Calculated properties

CdZnK6H10 in I-42m, #121, (001) plane strained biaxially by -2% by PET-OMat-S (machine-learned potential) => strain energy per atom 1.327 meV/atom, avg. in-plane stress (+ = tension) -0.593 GPa